Rh5Pt in Amm2, no. 38 by r2SCAN -> electron occupation of the 4d subshell per rhodium atom 8.1, band center ε_4d − E_F of occupied Rh states -3.10 eV, electron occupation of the 5d subshell per platinum atom 8.8, band center ε_5d − E_F of occupied Pt states -3.99 eV